[perturbation theory (r²SCAN)] RbSnSb (P63mc, No. 186), temperature: 600, bands: hse06, carriers: electrons, doping: 19: electronic relative permittivity εel provided to AMSET = 9.9
[perturbation theory (r²SCAN)] Ca2BiScO6 (P21/c, No. 14): electronic relative permittivity εel provided to AMSET = 4.4